C₁₀H₁₀N₄ (P1̄, triclinic) by r2SCAN+rVV10 → energy above the convex hull 159 meV/atom, cohesive energy per atom 5.03 eV per atom, mass density 1.47 g cm⁻³
AuZn8Ga2 (C2/m) by r2SCAN → Au 5d PDOS at E_F (states/eV/Au atom) 0.052, Zn 3d PDOS at E_F (states/eV/Zn atom) 0.008, Ga 4s PDOS at E_F (states/eV/Ga atom) 0.098, Ga 4p PDOS at E_F (states/eV/Ga atom) 0.35
B2 HoMg (110)/orthorhombic RuAs₂ (010) by r2SCAN+rVV10 → minimum distance across the interface d_min 2.56 Å, interface dipole -1.19 eV
Nd₄HgS₂ (Cmcm, orthorhombic) by r2SCAN → formation energy from the elements -1.51 eV per atom